Crystal; Symmetry; Method; Result
monoclinic Ge4Si3C; Pm; LDA; "volume of the unit cell 145.7 Å³; number of atoms in the cell 8"
Mg4Se3Te; Cm; PET-OMAD-S (machine-learned potential); "unit-cell volume 445.2 Å³; number of formula units Z 2"
rhombohedral LiTl2ScCl6; R-3; r2SCAN+rVV10; unit cell volume (hexagonal axes, Z = 3) 733.5 Å³
Al4P3As; Amm2; PBE; unit cell volume (16 atoms) 343.9 Å³
rhombohedral Ba2AuN; R-3m; PET-OMat-S (machine-learned potential); cell volume (hexagonal axes, Z = 3) 354.8 Å³
trigonal SrMgAl3Si; P3m1; PBEsol; "volume of the conventional unit cell 126.2 Å³; number of atoms in the cell 6; volume per atom 21.03 Å³"
Zr5Te4; I4/m; r2SCAN; "cell volume 457.7 Å³; number of atoms in the cell 18; volume per atom 25.43 Å³"
triclinic CsSb2S4; P-1; r2SCAN; cell volume V (Z = 2) 420.1 Å³